## Na2BeF4 in Fddd
r²SCAN results
electronic part of the relative permittivity (ε_el): 1.78
lowest optic-mode frequency ω_opt,min: 82 cm⁻¹
maximum zone-center phonon frequency with LO-TO splitting: 924 cm⁻¹
dielectric factor 1/ε∞ − 1/ε0 in the Fröhlich coupling: 0.348

## CaSnTe2 in P4/nmm
r²SCAN results
electronic part of the relative permittivity (ε_el): 20.57